Calculated properties

When La2Rh3CuGe4 [P-4m2] is calculated with r²SCAN, the volume-specific absorption cross-section σ_abs/V of a small sphere in H₂O (400–700 nm) is 24 μm²/μm³ and the volume-specific absorption cross-section σ_abs/V of a small sphere in H₂O (700–1350 nm) is 6.1 μm²/μm³.